DFT results

HgSnS (space group P21/m); r2SCAN + spin-orbit coupling (remark: The undoped crystal's own electrons and holes change the coefficient by 10 μV/K or more up to 10²⁰ per cm³ at 300 K, up to 10²⁰ at 600 K and up to 10²⁰ at 900 K, and the second set's often at heavier doping and lower temperature too. Those values hang on the overlap, and on giving electrons and holes the same relaxation time. r2SCAN can close a real gap. HSE06 gives these bands no gap); Seebeck coefficient S of the undoped material at 300 K 49 μV/K; Seebeck coefficient S of the undoped material at 600 K 48 μV/K; Seebeck coefficient S of the undoped material at 900 K 27 μV/K
In3GaBi2 (space group Pmc21); r2SCAN+rVV10; ε′(633 nm) -25; imaginary part of the dielectric function at 633 nm 31
NaPu5Cl12 (space group C2/m); r2SCAN+rVV10; total spin moment (SOC included) 28.32 μB per formula unit
CsPtAtO6 (space group P312); r2SCAN; effective mass of holes in the a–b plane 3.4 m_0; m*h,∥c 16 m_0
MoSe2(0001) with a CeO2(111) overlayer; r2SCAN+rVV10 with HSE06 band edges; VBO (film relative to the substrate) -1.83 eV; CBO (film relative to the substrate) 0.246 eV
Nb2Pd8Ge (space group Immm); r2SCAN; calculated bandgap 0.00 eV
FeSi-type RuSi (space group P213); r2SCAN + spin-orbit coupling (remark: The undoped crystal's own electrons and holes change the coefficient by 10 μV/K or more up to 10¹⁹ per cm³ at 300 K, up to 10²¹ at 600 K and up to 10²¹ at 900 K, and the second set's often at heavier doping and lower temperature too. Those values, of which some even have their sign reversed, hang on the gap, and on giving electrons and holes the same relaxation time. HSE06 gives these bands a gap of 0.64 eV); carrier concentration n = p in the undoped material at 300 K 7.2e+18 cm^-3; carrier concentration n = p in the undoped material at 600 K 1.5e+20 cm^-3; carrier concentration n = p in the undoped material at 900 K 4.9e+20 cm^-3
Fm-3m ZrN(100) on Pmc21 AlInN2(010) [wurtzite (10-10)]; r2SCAN+rVV10; minimum distance across the interface d_min 2.10 Å; interface dipole barrier -1.93 eV
Sr2LaNbN4 (space group Pmn21); r2SCAN; single-crystal elastic constant C11 123 GPa; single-crystal elastic constant C12 87.2 GPa; single-crystal elastic constant C13 65.1 GPa; single-crystal elastic constant C22 138 GPa; single-crystal elastic constant C23 77.2 GPa; single-crystal elastic constant C33 80.8 GPa
LiTlHPO3 (space group C2), vacancy on the H sublattice (V_H); r2SCAN+rVV10 with HSE06 band edges; unpaired-electron count n_unp at a net charge of +1 0.00; unpaired-electron count n_unp at a net charge of -1 0.00; unpaired-electron count n_unp at a net charge of -2 1; unpaired-electron count n_unp at a net charge of -3 0.00
YMgInCl6 (space group P-31c); r2SCAN+rVV10; Y 4d PDOS per atom integrated over occupied states 1.6; In 5s PDOS per atom integrated over occupied states 2.0; VBM-referenced center of mass of the occupied In 5s partial DOS -1.75 eV; In 5p PDOS per atom integrated over occupied states 0.7; Cl 3p PDOS per atom integrated over occupied states 5.5; VBM-referenced center of mass of the occupied Cl 3p partial DOS -2.90 eV
InNbO4 (space group Pnc2); r2SCAN; electron effective mass for density of states calculations 9.9 m_0; CB effective density of states at 300 K 7.8e+20 cm^-3; energy separation to the next conduction band 0.02 eV; mh 2.2 m_0; hole DOS effective mass 4.9 m_0; effective density of states in the valence band at 300 K 2.7e+20 cm^-3